Computed values

compound  symmetry  system  theory  E_vac − E_VBM [eV]
ordered Hf0.5Zr0.5O2 (211) surface  I4_1md  top layer O, then Hf, O, O and Zr, from the bulk band edges  r²SCAN  6.9
pyrite-type OsS2 (100) surface  Pa-3  top layer S, then Os, from the bulk band edges  r²SCAN  5.2
AgCoF3 (01-12) surface  R-3c  top layer F, then Co, from the bulk band edges  HSE  6.6
TiSn7O16  Immm  (100) surface, ending in 4 O over TiSn7O8, from the bulk band edges  HSE  9.1
BaHfTe3  Pnma  (001) surface, ending in Te over Ba, from the bulk band edges  r²SCAN+rVV10  4.2
Ca4GaNbO8 (10-1) surface  P2_1/c  top layer NbO2, then Ca, from the bulk band edges  r²SCAN  6.4
LaAlO3 (121) surface  Imma  top layer 2 O, then O, from the bulk band edges  r²SCAN  6.7
NaUO2(BO3)  Pbcm  (100) surface plane, top layer Na, then O, from the bulk band edges  r²SCAN  6.3
Zn2Ge3O8 (130) surface  Cmc2_1  -  r²SCAN  6.7
AgCuS  Pnma  (110) surface, ending in Ag over Cu2S2, from the bulk band edges  HSE  5.6
skutterudite IrP3 (110) surface  -  top layer 2 P, then Ir2P2, from the bulk band edges  HSE  4.8
cubic ZnO2 (210) surface  -  top layer a half layer of O, then a half layer of Zn, a half layer of O and O, from the bulk band edges  r²SCAN  5.8